rev-vdW-DF2 gives PbSnSTe (Amm2) a volume of the conventional unit cell (Z = 2) of 235.5 Å³.